First-principles data

According to r²SCAN+rVV10, C20H18I4N4O2 (space group P-1) has a 2p orbital population per N atom (occupied states) of 3.5, an occupied N 2p band center relative to the valence band maximum of -4.85 eV, a 5p orbital population per I atom (occupied states) of 4.8 and an occupied I 5p band center relative to the valence band maximum of -2.26 eV.
According to r2SCAN, Mg₂TiFeRh₄ (space group P4/mmm, no. 123) has a 3d orbital population per Ti atom (occupied states) of 2.7, a Ti 3d-band center vs. E_F (occupied states) of -2.54 eV, a 3d orbital population per Fe atom (occupied states) of 6.4, a Fe 3d-band center vs. E_F (occupied states) of -3.72 eV, a 4d orbital population per Rh atom (occupied states) of 8.6 and a Rh 4d-band center vs. E_F (occupied states) of -2.57 eV.
According to r2SCAN, CaRhIrP2 (space group C2/m) has a 4d orbital population per Rh atom (occupied states) of 8.3, a Rh 4d-band center vs. E_F (occupied states) of -3.55 eV, a 5d orbital population per Ir atom (occupied states) of 7.9, an Ir 5d-band center vs. E_F (occupied states) of -3.95 eV, a 3p orbital population per P atom (occupied states) of 3.7 and a P 3p-band center vs. E_F (occupied states) of -4.75 eV.
At the r²SCAN+U level, CrNb₂O₆ (space group C2/c, no. 15) shows a 3d orbital population per Cr atom (occupied states) of 4.4, an occupied Cr 3d band center relative to the valence band maximum of -1.07 eV, a 4d orbital population per Nb atom (occupied states) of 2.5, an occupied Nb 4d band center relative to the valence band maximum of -5.12 eV, a 2p orbital population per O atom (occupied states) of 4.9 and an occupied O 2p band center relative to the valence band maximum of -3.93 eV.
According to r2SCAN, PrFe2Ge2 (space group I4/mmm) has a 5d orbital population per Pr atom (occupied states) of 2.4, a Pr 5d-band center vs. E_F (occupied states) of -2.52 eV, a 3d orbital population per Fe atom (occupied states) of 6.7, a Fe 3d-band center vs. E_F (occupied states) of -2.72 eV, a 4s orbital population per Ge atom (occupied states) of 1.4 and a Ge 4s-band center vs. E_F (occupied states) of -9.07 eV.
At the r2SCAN level, Ba₂Cr₂OSe₂F₂ (space group I4/mmm, no. 139) shows a 4p orbital population per Se atom (occupied states) of 5.1, a Se 4p-band center vs. E_F (occupied states) of -3.63 eV, a 2p orbital population per F atom (occupied states) of 5.7 and a F 2p-band center vs. E_F (occupied states) of -6.13 eV.
At the r2SCAN level, Nd₂AlGe₆ (space group C2/m, no. 12) shows a 4p orbital population per Ge atom (occupied states) of 2.7 and a Ge 4p-band center vs. E_F (occupied states) of -3.51 eV.
At the r2SCAN level, KAu₄Sn₂ (space group I4̄c2, no. 120) shows a 3p orbital population per K atom (occupied states) of 6.0, a K 3p-band center vs. E_F (occupied states) of -14.89 eV, a 5d orbital population per Au atom (occupied states) of 9.7, an Au 5d-band center vs. E_F (occupied states) of -4.62 eV, a 5s orbital population per Sn atom (occupied states) of 1.6 and a Sn 5s-band center vs. E_F (occupied states) of -7.48 eV.